When tetragonal Mg₄K₂Cs₂SbAs₃ in I4mm, tetragonal is calculated with PET-OMAD-S (machine-learned potential), the unit cell volume is 718.6 Å³, the number of atoms in the cell is 24 and the volume per atom is 29.94 Å³.
We ran r²SCAN on monoclinic CuPtSi₂ in P2₁/m, monoclinic and found that its unit cell volume is 114.2 Å³ and its number of formula units Z is 2.
We ran r²SCAN on orthorhombic AlPt₆Pd₅ in Immm, orthorhombic and found that its unit cell volume is 358.1 Å³ and its number of formula units Z is 2.
We ran r2SCAN+rVV10 on Ni2AsI in R3m and found that its unit cell volume (hexagonal axes, 12 atoms) is 240.7 Å³.
When GaAl2As3 in Imm2 is calculated with PBE+D3, the unit cell volume is 279.4 Å³ and the number of atoms in the cell is 12.
When cubic Sn₂Cs₂O₃ in I2₁3, cubic is calculated with r²SCAN, the unit cell volume (Z = 4) is 733.3 Å³.
When Y2NbRu2 in Fdd2 is calculated with r²SCAN, the unit cell volume (Z = 8) is 855.6 Å³ and the volume per atom is 21.39 Å³.
We ran HSE06+D3 on hexagonal Hg₃AsS₄Cl in P6₃mc, hexagonal and found that its unit cell volume is 420.3 Å³ and its number of atoms in the cell is 18.